Ag2Y3Si3 [Cmcm, orthorhombic] by DFT-r2SCAN -> volume magnetization μ_0M 0.067 T, spin polarization P at the Fermi energy 21 %
CaGe2O5 [Pbam], interstitial Ge, in the growth that favours it most by r²SCAN with HSE06 band edges (remark: further charges may be stable) -> defect formation energy of the +4 charge state for E_F at the valence band edge -6.62 eV, defect formation energy of the +3 charge state for E_F at the valence band edge -3.28 eV, defect formation energy of the +1 charge state for E_F at the valence band edge 2.44 eV, defect formation energy of the 0 charge state for E_F at the valence band edge 5.71 eV
Pr3Si2S8Br [C2/c, monoclinic] by DFT-r2SCAN -> ratio of bulk to shear moduli (K/G) 2.49, longitudinal sound velocity 4.43 km s⁻¹, transverse speed of sound 2.27 km s⁻¹, Debye sound velocity v_D 2.54 km s⁻¹, θ_D 262 K, κ_L,min 0.60 W/mK
Ca2AlNbO6 [Fm-3m] by r²SCAN+D3(BJ)-ATM -> volume 11.2 Å3/atom
ordered AuTe0.5S0.5 [Cm, monoclinic] by DFT-HSE06 -> calculated lowest direct bandgap 1.52 eV
Ca3MgIn [Cmcm] by DFT-r2SCAN -> unscreened Drude plasma frequency ħω_p 3.28 eV, minimum unscreened plasma energy over polarizations 3.19 eV, position of the lowest plasmon resonance 9.89 eV, localized surface plasmon resonance quality factor −ε_1/ε_2 at 633 nm 0.82, solar absorptance at zero transmittance 34 %, light transmittance τ_v of a 10 nm layer 46 %
Ac4SiS3 [I4/mmm, tetragonal] by r²SCAN+rVV10 -> density of states at the Fermi energy including spin-orbit interaction 0.37 per eV per atom
Sr2GaTaO6 [I4/m] by DFT-r2SCAN -> F_vib(50 K) 59 meV/atom, F_vib(100 K) 57 meV/atom, F_vib(200 K) 46 meV/atom, F_vib(298 K) 27 meV/atom, F_vib(600 K) -69 meV/atom, F_vib(1000 K) -253 meV/atom
CuPtSr2P2 [P-6m2, hexagonal] by DFT-r2SCAN -> CIE 1976 lightness 66, a* value -5, CIELAB yellow-blue coordinate b* 6, CIELAB chroma 8
Pd5Ti3 [P4/mmm, tetragonal], cadmium on the palladium site (Cd_{Pd}) (next to 5 Pd and 5 Ti), 5% Cd-doped by mTASK -> density of states within about 0.4 eV of the Fermi energy 0.583 states/eV per atom
C12H12N2Te2 [P-1, triclinic], under an applied pressure of 1 GPa by r²SCAN+D3(BJ) -> calculated direct gap E_g,dir 1.467 eV
Pd5Ge [C2/m] by PBEsol+DMFT -> highest long-lived on-site d-electron moment in the paramagnetic (PM) phase 0.023 μ_B, maximum instantaneous local moment of a d shell 0.691 μ_B, quasiparticle mass enhancement 1/Z 1.060